Simulation summary

[PET-OMat-S (machine-learned potential)] SnCu₂Ag (Pmmn): volume of the unit cell (Z = 2) = 129.2 Å³
[r2SCAN] ScCuAl (P-62m): volume of the unit cell (Z = 3) = 148.4 Å³, volume per atom = 16.49 Å³
[PBE] Ba4Bi2O (I4/mmm): volume of the unit cell = 531.6 Å³, number of atoms in the cell = 14
[r2SCAN] RhAsS (Pca21): volume of the unit cell = 196.0 Å³, number of atoms in the cell = 12
[PBEsol] Pd₈PtCa₃ (R-3m): volume of the unit cell (hexagonal axes, Z = 3) = 642.5 Å³, volume per atom = 17.85 Å³
[HSEsol] orthorhombic silver indium sulfide: volume of the unit cell (Z = 4) = 382.1 Å³, volume per atom = 23.88 Å³
[SevenNet-0 (machine-learned potential)] NiNb₄Si (P4/mcc): volume of the unit cell = 194.5 Å³, number of formula units Z = 2, volume per atom = 16.21 Å³
[optB88-vdW] rocksalt chromium monocarbide: volume of the unit cell (8 atoms) = 69.57 Å³
[optB88-vdW] Sb (Pm-3m): volume of the unit cell = 31.71 Å³, number of atoms in the cell = 1
[r2SCAN] ZnCo₂Zr₂ (Immm): volume of the unit cell = 158.4 Å³, number of formula units Z = 2
[PBEsol] Ag2CuSbSe4 (I-4): volume of the unit cell = 399.9 Å³, number of formula units Z = 2
[rev-vdW-DF2] Sb₂O₂ClF (P-1): volume of the unit cell (Z = 2) = 231.1 Å³